First-principles data

formula  space group  functional  result
Li2HgSiSe4  I-42m  r²SCAN0  cell volume V (Z = 2) 377.3 Å³
V2MnAl  P4_2/mmc  PET-OMat-S (machine-learned potential)  unit cell volume 102.7 Å³; number of formula units Z 2
MgZnLa2In2  Immm  HSE06  conventional cell volume 334.8 Å³; number of formula units Z 2; volume per atom 27.90 Å³
SrP2Se6  P2_1  r2SCAN  cell volume V (Z = 8) 2151 Å³; volume per atom 29.87 Å³
α-LiBi  -  TPSS  unit cell volume (2 atoms) 46.64 Å³; volume per atom 23.32 Å³
CsTlAs2F12  P-1  PBEsol  volume of the unit cell 260.1 Å³; number of atoms in the cell 16
CoAgGe  I4/mmm  r2SCAN  unit cell volume 184.4 Å³; number of atoms in the cell 12
Ga7P2N4Sb  R3m  PBEsol  cell volume (hexagonal axes, Z = 3) 659.0 Å³